When orthorhombic Hf3B4 [Immm] is calculated with PBEsol + SOC, the a-axis plasma energy is 5.5 eV, the b-axis plasma energy is 3.8 eV and the plasma frequency ωp along c is 3.2 eV. When CrB-type RhTh is calculated with PBEsol + SOC, the unscreened plasma frequency is 5.0 eV, the root mean square electron velocity on the Fermi surface is 0.59 ×10⁶ m/s, the Allen–Dynes logarithmically averaged phonon energy is 8.9 meV, the Allen–Dynes root-mean-square phonon frequency ω2 is 11 meV, the Eliashberg function moment 2∫ω α²F(ω) dω is 42 meV² and the phonon energy ħω where cumulative λ(ω) reaches λ/2 is 9.5 meV.